When As2 Co1 Ta6 (space group No. 189) is calculated with DFT (r2SCAN), the ρλ product along the least favorable axis is 16.8 ×10⁻¹⁶ Ω m².